Within PET-OMAD-S (machine-learned potential), Ge3Si2C (P3m1, No. 156) is found to have a cell volume (Z = 2) of 215.9 Å³ and a volume per atom of 17.99 Å³. CsKAg2O4 (C2) was studied in r²SCAN+D3(BJ), where its cell volume (16 atoms) equals 354.8 Å³. VW2MnB4 (Imm2) was studied in r²SCAN, where its cell volume equals 153.4 Å³ and its number of atoms in the cell equals 16. CuZnGa2 (Cmcm) was studied in HISS, where its cell volume (16 atoms) equals 248.8 Å³ and its volume per atom equals 15.55 Å³. U2CuP3S (P4/nmm, No. 129) was studied in r²SCAN, where its cell volume (Z = 2) equals 256.9 Å³ and its volume per atom equals 18.35 Å³. KLuS2 (R-3m, No. 166) was studied in r²SCAN, where its cell volume (hexagonal axes, Z = 3) equals 296.3 Å³. Within r²SCAN+U, CaMg30VO32 (P4/mmm, No. 123) is found to have a cell volume (64 atoms) of 606.7 Å³. Within r²SCAN+D4, Rb2K2OBr2 (I4/mmm) is found to have a cell volume (14 atoms) of 458.9 Å³. RuRhNiAg (Cmm2, No. 35) was studied in r²SCAN, where its cell volume equals 111.8 Å³, its number of formula units Z equals 2 and its volume per atom equals 13.97 Å³. Pt13Cu19 (Fm-3m, No. 225) was studied in r²SCAN, where its cell volume equals 1676 Å³, its number of atoms in the cell equals 128 and its volume per atom equals 13.09 Å³. Zr2SiGe (Pmc21, No. 26) was studied in PBEsol, where its cell volume equals 142.2 Å³ and its number of formula units Z equals 2. Within r²SCAN+U+rVV10, K3Fe2Br2Cl7 (C2, No. 5) is found to have a cell volume of 728.6 Å³ and a number of atoms in the cell of 28. Within PET-OMat-S (machine-learned potential), HPTe3 (R-3, No. 148) is found to have a cell volume (hexagonal axes) of 672.5 Å³, a number of formula units Z of 6 and a volume per atom of 22.42 Å³. Within SevenNet-l3i5 (machine-learned potential), PbHfO3 (I4/m, No. 87) is found to have a cell volume of 710.3 Å³ and a number of atoms in the cell of 40. Within PBE+D3(BJ), WS2 (P-3m1, No. 164) is found to have a cell volume (3 atoms) of 51.84 Å³ and a volume per atom of 17.28 Å³. RbCu4S3 (P4/mmm, No. 123) was studied in r²SCAN, where its cell volume (8 atoms) equals 143.6 Å³ and its volume per atom equals 17.95 Å³. Within r²SCAN+rVV10, K2Li2Be3F10 (Fdd2) is found to have a cell volume (136 atoms) of 1692 Å³. WCo6 (I4/mmm, No. 139) was studied in PET-OMat-S (machine-learned potential), where its cell volume (Z = 2) equals 162.6 Å³ and its volume per atom equals 11.61 Å³. Within SevenNet-0 (machine-learned potential), Ni6AlSi (P4/mmm, No. 123) is found to have a cell volume (Z = 1) of 87.84 Å³. Within LDA, TaVWRu (P4mm, No. 99) is found to have a cell volume (Z = 1) of 58.52 Å³. Within r²SCAN, Pd6B (C2/c, No. 15) is found to have a cell volume of 392.3 Å³, a number of formula units Z of 4 and a volume per atom of 14.01 Å³. Within r²SCAN+rVV10, RhPS (P1, No. 1) is found to have a cell volume (Z = 8) of 360.7 Å³. Within LDA, CsKH2O2 (P1) is found to have a cell volume of 86.42 Å³ and a number of formula units Z of 1. Within r²SCAN, Er3As5O12 (P1) is found to have a cell volume of 574.8 Å³, a number of formula units Z of 2 and a volume per atom of 14.37 Å³.